Calculated properties

crystal  symmetry  case  method  remark  result
RhGe2  Fm-3m  -  GGA-PBEsol  -  bulk modulus 141 GPa
Mn2PdZn9  C2/m  -  r2SCAN meta-GGA  -  Pd NQCC (absolute value) 62.2 MHz; highest pure quadrupole resonance frequency of palladium 16.9 MHz
Ag2SrF8  I-4  -  r2SCAN meta-GGA  -  ⟨V_Bader⟩(Ag) 14.6 Å^3; ⟨V_Bader⟩(Sr) 16.6 Å^3; ⟨V_Bader⟩(F) 14.0 Å^3
GaAs0.375Sb0.625/In0.25Al0.75As on In0.235Ga0.765As(001)  -  -  HSE06+SOC  -  ΔE_c (In0.25Al0.75As relative to GaAs0.375Sb0.625) 0.132 eV; ΔE_v (GaAs0.375Sb0.625 relative to In0.25Al0.75As) 1.08 eV; theoretical bandgap of GaAs0.375Sb0.625 0.721 eV; theoretical bandgap of In0.25Al0.75As 1.93 eV
non-crystalline O60Y40  -  Mg_i center  HSE06 hybrid DFT  this method missed its lab check; a learned potential made the glass  site-to-site standard deviation of the vertical transition level (0 → +1) relative to the valence band maximum 0.33 eV
InY2  P63/mmc  +2.4% uniaxial strain along [1-100], other dimensions held  HSE06 hybrid DFT  without LO-TO splitting  top zone-centre optical mode 162 cm^-1
K2NiF4-type MgRb2F4  -  +3% uniaxial strain along [100]  vdW-DF3-opt2  -  lowest ω_opt(Γ) (< 0 if imaginary) 80.67 cm^-1
krypton  Fm-3m  at 4 GPa  r2SCAN meta-GGA  doubtful  hole eff. mass (directional harmonic avg.) 1.210 m_0
PaTc2Ga  P4/mmm  -  r2SCAN meta-GGA  -  6d-projected local density of states at the Fermi level per eV per protactinium atom 0.25; 5f-projected local density of states at the Fermi level per eV per protactinium atom 0.49; 4d-projected local density of states at the Fermi level per eV per technetium atom 1.31; 4s-projected local density of states at the Fermi level per eV per gallium atom 0.032; 4p-projected local density of states at the Fermi level per eV per gallium atom 0.18
Sc2PBr2  P-3m1  -  r²SCAN+rVV10  -  imaginary dielectric function ε_2 (interband only) at 3 eV 2.3; imaginary dielectric function ε_2 (interband only) at 5 eV 5.5
tetracarbonyldichloroosmium(II)  C2/c  -  r²SCAN+rVV10  -  elastic constant C11 20.2 GPa; elastic constant C12 5.1 GPa; elastic constant C13 7.2 GPa; elastic constant C22 34.8 GPa; elastic constant C23 6.6 GPa; elastic constant C33 19.1 GPa
Sc4W2Ge3C3  C2/c  -  r2SCAN meta-GGA  -  mean atoms-in-molecules (AIM) charge on Sc 1.61 e; mean atoms-in-molecules (AIM) charge on W 1.04 e; mean atoms-in-molecules (AIM) charge on Ge -0.95 e; mean atoms-in-molecules (AIM) charge on C -1.89 e
Ir2ZrBa3O9  P63/mmc  at 300 K  r2SCAN meta-GGA  -  median phonon MFP for thermal transport 35 nm; median v_g of heat-carrying phonons 2.6 km/s; τ_median of heat-conducting phonons 14 ps
wollastonite-type calcium metagermanate  -  N_O center, site 2i at 0.26 0.32 0.27  r²SCAN with HSE06 band edges  -  E_CBM - E(2+/3+) 5.07 eV; E(-/0) - E_VBM 2.82 eV; E_CBM - E(-/0) 2.60 eV
monoclinic hafnium dioxide  -  Zr_Hf-V_O  HSE06 hybrid DFT  -  spin magnetic moment in the +2 charge state 0 μB; spin magnetic moment in the +1 charge state 1 μB; spin magnetic moment in the 0 charge state 0 μB; spin magnetic moment in the -1 charge state 1 μB
Fe8Ru  I4/mmm  -  GGA-PBEsol  doubtful  volume 11 Å3/atom
CaGa2Bi2  R-3m  -  r²SCAN+rVV10  -  onset of interband transitions 0.31 eV; solar absorptivity of the opaque material 54 %; visible light transmittance of a 10 nm film 20 %; hyperbolic window width 0.00 eV; average imaginary part of the interband relative permittivity (800–2500 nm) 6.9
CeCuSi  P63/mmc  -  MACE-MPA-0 (machine-learned potential)  -  elastic stiffness coefficient c44 43.34 GPa; Poisson's ratio (Hill) 0.274; speed of sound (longitudinal, polycrystalline) 4.425 km/s; transverse wave speed c_T in a polycrystalline solid 2.470 km/s; Debye temperature (elastic) 302.2 K
Au2PtSb6  P-31m  -  r²SCAN+rVV10  -  CIELAB lightness L* 86; a* (CIELAB colour) -3; yellowness (b*) 3; metric chroma C*_ab 4
TiZrBa2N4  P4mm  -  GGA-PBEsol  -  elastic stiffness coefficient c33 128.8 GPa; elastic stiffness coefficient c44 36.05 GPa; Poisson's ratio (Hill) 0.319; speed of sound (longitudinal, polycrystalline) 5.416 km/s; transverse wave speed c_T in a polycrystalline solid 2.794 km/s; Debye temperature (elastic) 364.1 K
Gd3S2F4  I4/mmm  +3% uniaxial strain along [001], other dimensions held  PET-OMat-S (machine-learned potential)  -  ΔE vs. the undeformed cell 6.030 meV per atom; σ (uniaxial, tension positive) 3.679 GPa
IrNiO4  I41md  (110) surface, 8.8 Å film  DFT-LDA  -  density of electronic states g(E) within roughly 0.2 eV on either side of the Fermi level 0.782 states/eV per atom; largest atomic spin magnetic moment 0.002 μB
dehydroxylated pyrophyllite (Al2Si4O11)  P-1  Cl_O center, site 1a at 0 0 0  r²SCAN+rVV10 with HSE06 band edges  further charges may be stable  E(-/+) - E_VBM 4.43 eV; E_CBM - E(-/+) 1.69 eV
LiGe2N3  Cmc21  -  r2SCAN meta-GGA  -  averaged Li self-IFC 69 N/m; averaged Ge self-IFC 463 N/m; averaged N self-IFC 331 N/m